DFT results

* LaCrCo4 (space group Immm): PBE cell volume 355.4 Å³, number of atoms in the cell 24, volume per atom 14.81 Å³
* Ni$_3$Cu$_3$Al$_2$ intermetallic (space group #47): r²SCAN cell volume 91.28 Å³, number of formula units Z 1, volume per atom 11.41 Å³
* LiHgPb$_2$ intermetallic (space group #47): r²SCAN cell volume 205.0 Å³, number of atoms in the cell 8
* hafnium lutetium boride HfLuB$_4$ (space group #47): LDA cell volume 60.07 Å³, number of atoms in the cell 6, volume per atom 10.01 Å³